{"formula": "LiTaN2", "sg": "R-3m", "xc": "optB86b-vdW", "net moment [μB/formula unit]": 0.00}
{"formula": "V2NbFe", "sg": "P4/mmm", "xc": "DFT (PBEsol)", "net moment [μB/formula unit]": 0.28}
{"formula": "ZrTaNi2Si4", "sg": "P4mm", "xc": "DFT-LDA", "net moment [μB/formula unit]": 0.00}
{"formula": "CsBeScSe3", "sg": "Cmcm", "xc": "r2SCAN meta-GGA", "net moment [μB/formula unit]": 0.00}
{"formula": "Mn12In4B3", "sg": "Im-3m", "xc": "r2SCAN meta-GGA", "net moment [μB/formula unit]": 41.30}
{"formula": "Dy4MgSb5", "sg": "I4/m", "xc": "r2SCAN meta-GGA", "remark": "4f moments left out", "net moment [μB/formula unit]": 0.00}
{"formula": "Fe4Co4Al5Si3", "sg": "P-43m", "xc": "r2SCAN meta-GGA", "net moment [μB/formula unit]": 0.00}
{"formula": "SmCoSb2", "sg": "P4/nmm", "xc": "HSE12s", "remark": "another spin order may be lower", "net moment [μB/formula unit]": 7.88}
{"formula": "CaZr(AsO4)(PO4)", "sg": "I-4m2", "xc": "r2SCAN meta-GGA", "net moment [μB/formula unit]": 0.00}
{"formula": "Mg2InNpO6", "sg": "R3", "xc": "r2SCAN meta-GGA", "net moment [μB/formula unit]": 2.0}
{"formula": "Ba3Ca3SnBi2", "sg": "P-62m", "xc": "r2SCAN+rVV10", "net moment [μB/formula unit]": 1.99}
{"formula": "FeCo2NiPd", "sg": "P1", "xc": "MS1", "remark": "doubtful: the cells may be in different spin or electronic states, so their differences needn't come from the stated change; another spin order may be lower", "net moment [μB/formula unit]": 7.55}